First-principles data

* Hf$_{4}$Ti$_{10}$N$_{15}$ (space group P4/n, No. 85): r2SCAN conventional cell volume 607.3 Å³, number of formula units Z 2, volume per atom 10.47 Å³
* Ni2V4O9 (space group Cc): r2SCAN+U+rVV10 volume of the unit cell 589.2 Å³, number of formula units Z 4, volume per atom 9.820 Å³